monoclinic TlCr3O8 (No. 12) was studied in r2SCAN+U, where its unit cell volume equals 365.3 Å³ and its number of formula units Z equals 2.
tetragonal CoZnO2 (No. 115) was studied in MACE-MPA-0 (machine-learned potential), where its unit cell volume (4 atoms) equals 49.43 Å³.
tetragonal Ag4Mg2InGa (No. 123) was studied in PBEsol, where its unit cell volume equals 139.9 Å³ and its number of formula units Z equals 1.
CsCl-type TiRu was studied in vdW-DF3-opt2, where its unit cell volume equals 28.64 Å³, its number of atoms in the cell equals 2 and its volume per atom equals 14.32 Å³.